First-principles data

Co4GeSi3 in P21
functional: optB88-vdW
cell volume (16 atoms): 197.5 Å³

Mn6InGaC2 in P4/mmm
functional: MACE-MPA-0 (machine-learned potential)
cell volume: 120.8 Å³
number of formula units Z: 1

magnesium silicide (Mg2Si) in Fm-3m
functional: revPBE+D3(BJ)
cell volume: 240.9 Å³
number of atoms in the cell: 12
volume per atom: 20.08 Å³

Zr7ReB16 in P6/mmm
functional: r²SCAN
cell volume: 240.2 Å³
number of atoms in the cell: 24

rock-salt sodium bromide in Fm-3m
functional: GGA-PBE
cell volume: 220.5 Å³
number of atoms in the cell: 8

AsPO5 in P2_12_12_1
functional: HSE
cell volume: 315.6 Å³
number of atoms in the cell: 28

Nb6MoW3 in Amm2
functional: PET-OMAD-S (machine-learned potential)
cell volume: 333.9 Å³
number of formula units Z: 2
volume per atom: 16.70 Å³

Zn2SSe in Pmc21
functional: Stillinger-Weber (force field)
cell volume: 171.8 Å³
number of formula units Z: 2

ZrTiSe4 in P2/m
functional: PBE+D3(BJ)
cell volume: 134.1 Å³
number of formula units Z: 1

ordered Ca2Zn0.25Cd0.75Si in Pm-3m
functional: PET-OMat-S (machine-learned potential)
cell volume: 401.5 Å³
number of atoms in the cell: 16
volume per atom: 25.10 Å³

ferrous metasilicate (FeSiO3) in Pbca
functional: r2SCAN+D3
remark: D3 may have made this false
cell volume (Z = 16): 868.8 Å³

iridium (Ir)
functional: GGA-PBE
cell volume (4 atoms): 57.81 Å³

Al2SeS in P-3m1
functional: PBE+D3(BJ)
cell volume: 183.4 Å³
number of atoms in the cell: 8

AlB2-type ScB2 in P6/mmm
functional: r²SCAN
cell volume: 30.30 Å³
number of atoms in the cell: 3

Bi3SbO2Te4 in Cm
functional: BEEF-vdW
cell volume (Z = 2): 618.4 Å³
volume per atom: 30.92 Å³

HfMnAuRh in F-43m
functional: PET-OMat-S (machine-learned potential)
cell volume: 272.4 Å³
number of formula units Z: 4

YScCu2 in Fm-3m
functional: r²SCAN
cell volume (16 atoms): 302.4 Å³

Pt5Ag4B in P31m
functional: r²SCAN
cell volume: 304.8 Å³
number of formula units Z: 2

Ag5Al3 in P3m1
functional: r²SCAN
cell volume: 133.7 Å³
number of atoms in the cell: 8

CdAlBiTe in R3m
functional: r2SCAN+rVV10
cell volume (hexagonal axes): 396.6 Å³
number of formula units Z: 3

Th2NiSnN2As2 in P-4m2
functional: r²SCAN
cell volume (Z = 1): 152.6 Å³

ordered Mg0.25Hg0.25Zn0.5Te0.25Se0.75 in Cm
functional: PET-OMat-S+D3(BJ) (machine-learned potential)
cell volume: 422.9 Å³
number of atoms in the cell: 16
volume per atom: 26.43 Å³

GeSiO4 in C2
functional: GGA-PBE
cell volume: 387.6 Å³
number of formula units Z: 4

Ba3Sr2Ca2In4 in P-3m1
functional: r²SCAN
cell volume: 443.7 Å³
number of atoms in the cell: 11